## CeBiOS2 (space group P4/nmm)
r2SCAN+rVV10 results
Ce magnetic moment: 0.75 μ_B